With PET-OMAD-S (machine-learned potential), we obtain for Si4Ge3C in P-43m an energy of mixing ΔE_mix (reference states: SiC and SiGe, both in space group F-43m) of 223.2 meV atom⁻¹.